First-principles data

r²SCAN+rVV10 run on Hf3Se2 (I4/mmm) finished: single-layer strain on separation from the parent crystal = -0.2 %, centre-to-centre layer separation in the crystal = 8.41 Å, shortest interlayer contact = 3.70 Å